1. ZrTeBr₆ (C2): optB86b-vdW total magnetic moment 0.00 μB/formula unit
2. MnTe₂ (R3̄m): r2SCAN+rVV10 total magnetic moment 3.13 μB/formula unit
3. Ti5Rh6Sn6 (R-3m): r²SCAN total magnetic moment 0.00 μB/formula unit
4. ZrCoGa₂ (I4mm): r²SCAN (remark: the magnetic order is undecided) total magnetic moment 0.00 μB/formula unit
5. Cs₂HgCl₄ (I4/mmm): r2SCAN+rVV10 total magnetic moment 0.00 μB/formula unit
6. Nb₇C₂ (Cmc2₁): r²SCAN total magnetic moment 0.00 μB/formula unit
7. Pb₆SnO₈ (F4̄3m): r²SCAN total magnetic moment 0.00 μB/formula unit
8. AgCuS (Cmcm): r2SCAN+rVV10 total magnetic moment 0.00 μB/formula unit